Simulation summary

PET-OMAD-S (machine-learned potential) run on cubic nickel diphosphide (Pa-3) finished: unit cell volume (Z = 4) = 157.5 Å³